First-principles data

Crystal	Space group	Method	Result
Bi$_2$TiO$_5$	Cmc2$_1$, No. 36	HSEsol	unit cell volume 483.2 Å³; number of formula units Z 4
tetragonal lanthanum vanadate	I4$_1$/amd, No. 141	PBE0	unit cell volume 363.1 Å³; number of formula units Z 4; volume per atom 15.13 Å³
CsRb$_2$ReO$_4$	I$\bar{4}$2m, No. 121	HSE06	unit cell volume (16 atoms) 357.1 Å³
CuSnAsS4	Imma	r2SCAN	unit cell volume (Z = 4) 566.2 Å³; volume per atom 20.22 Å³